Simulation summary

With r2SCAN+D3(BJ), we obtain for C10F22 [P-1] a unit cell volume (32 atoms) of 355.3 Å³.
Calculations on Ba3Mo2O7 (barium molybdenum oxide) [I4/mmm] with HSEsol yield a volume of the conventional unit cell (Z = 2) of 343.9 Å³.
With PET-MAD-S 1.6 (machine-learned potential), we obtain for Hg2SnSiP4 [Ama2] a unit cell volume (32 atoms) of 745.7 Å³ and a volume per atom of 23.30 Å³.
With r²SCAN, we obtain for Y2GaSi2 (yttrium gallium silicide) [P4/mbm] a cell volume V (10 atoms) of 205.5 Å³.
Calculations on Pd2SeTe3 [P21] with rVV10 yield a cell volume V of 296.5 Å³ and a number of formula units Z of 2.
Calculations on Y5SeS5 [C2/m] with r²SCAN yield a cell volume (Z = 2) of 516.3 Å³.
Calculations on CaThBr6 (calcium thorium bromide) [C2/m] with PET-MAD-S 1.6+D3(BJ) (machine-learned potential) yield a volume of the conventional unit cell of 570.0 Å³ and a number of atoms in the cell of 16.
With PBEsol, we obtain for Hf2AlO5 [Cmcm] a unit-cell volume (Z = 4) of 394.1 Å³ and a volume per atom of 12.31 Å³.